Simulation summary

crystal & space group & functional & result \\
\hline
cubic Sr2ZnTeO6 & Fm-3m & r²SCAN & unit cell volume 502.4 Å³; number of formula units Z 4 \\
tetragonal HfTi4N5 & I4/mmm & GFN1-xTB (tight binding) & cell volume V 187.3 Å³; number of formula units Z 2 \\